Computed values

Ga$_{7}$Ag$_{16}$LuB$_{8}$Se$_{32}$ (I$\bar{4}$) by hybrid DFT (HSE06) → magnetic moment 0.00 μB/formula unit
Sc-Fe-Co compound Sc$_{2}$FeCo$_{3}$ (R$\bar{3}$m) by DFT (r2SCAN) → net moment 5.02 μB/formula unit